DFT results

According to r2SCAN shifted to the HSE06 gap, Ca5Nb4O15 (P-3m1, trigonal) has a photon energy at which the direct absorption coefficient reaches 1 μm⁻¹ of 4.69 eV, a theoretical optical absorption onset relative to E_g of 0.65 eV, a photon energy at which the direct absorption coefficient reaches 10 μm⁻¹ of 4.80 eV, an α_dir(589 nm) of 0.00 per μm and an ideal solar cell efficiency for a 0.5 μm thick absorber with direct absorption only of 0.0 %.
According to r²SCAN, La3InO6 (Cmc21, orthorhombic) has a static dielectric constant κ of 18.
At the r²SCAN level, Cu13Si2 (P-1, triclinic) (remark: metallic, and in good metals electrons carry most of the heat) shows a Pugh's ratio B/G of 3.14, a longitudinal sound velocity of 5.25 km s⁻¹, a S-wave velocity V_S of 2.48 km s⁻¹, a mean sound speed of 2.79 km s⁻¹, a θ_Debye of 368 K and a κ_ph,min of 1.1 W/(m·K).
At the r²SCAN level, CaLa2F8 (C2/m, monoclinic) shows a mean onsite force constant of the calcium atoms of 112 N/m, a mean onsite force constant of the lanthanum atoms of 218 N/m and a mean onsite force constant of the fluorine atoms of 88 N/m.